Calculations on Ti20Ta4C12N [P-3m1] with r2SCAN meta-GGA yield a volume of the unit cell of 479.5 Å³ and a number of atoms in the cell of 37.